Simulation summary

Calculations on rhombohedral AgBiSn3Te5 (space group #160) (temperature: 600) with self-consistent phonons (a learned potential corrected by r2SCAN+rVV10, on DFT's structure as the potential relaxed it when warm) yield a lowest static phonon frequency in the supercell at 600 K (SCPH, r2SCAN-corrected potential) of 10 cm⁻¹, a static frequency of the softest cell-doubling mode at 600 K (SCPH, r2SCAN-corrected potential) of 10 cm⁻¹, a static SCPH frequency of the lowest zone-center optical mode at 600 K using an r2SCAN-corrected MLIP of 28 cm⁻¹, a SCPH static frequency of the lowest Γ-point optical mode (if polar) at 600 K with an r2SCAN-corrected MLIP of 28 cm⁻¹, a degree of anharmonicity at 600 K (SCPH, machine-learned potential corrected to r2SCAN+rVV10) of 0.49 and a vibrational contribution to the free energy at 600 K by SCPH with an interatomic potential corrected to the r2SCAN level of -268.3 meV per atom.